First-principles data

Formula; Space group; Functional; Result
scandium titanium selenide (ScTi2Se4); Cmmm; r2SCAN; unit-cell volume (14 atoms) 299.0 Å³
CaCuAu3Al8; C2/m; r2SCAN; cell volume V (Z = 2) 437.0 Å³
A15 SiW3; Pm-3n; r²SCAN+D3(BJ)-ATM+SOC; "cell volume (8 atoms) 117.9 Å³; volume per atom 14.73 Å³"
aluminum rhodium oxide (AlRhO3); R3c; HSE06; "unit-cell volume (hexagonal axes) 283.8 Å³; number of formula units Z 6"
Rh3Co3Ru2; P2/m; SevenNet-0 (machine-learned potential); "unit-cell volume (Z = 1) 103.2 Å³; volume per atom 12.90 Å³"
L10 NiPt; P4/mmm; PBEsol; conventional cell volume (2 atoms) 25.64 Å³
CaS3SeSr; Aem2; mBEEF; "volume of the conventional unit cell 579.0 Å³; number of atoms in the cell 24"
Sn5GeSi3C; Cm; HSE06; unit cell volume (Z = 2) 495.0 Å³
Ti4Si3C; Pm-3m; PET-MAD-S 1.6 (machine-learned potential); "volume of the unit cell (Z = 1) 117.7 Å³; volume per atom 14.71 Å³"
CuAu-ordered GaInSb2; -; r2SCAN; volume of the unit cell (4 atoms) 128.0 Å³
MgCu2-type Al2Lu; -; revPBE+D3; volume of the conventional unit cell (Z = 8) 442.1 Å³
intermetallic Ca3Rh; Pnma; SevenNet-l3i5 (machine-learned potential); "cell volume V 483.8 Å³; number of formula units Z 4"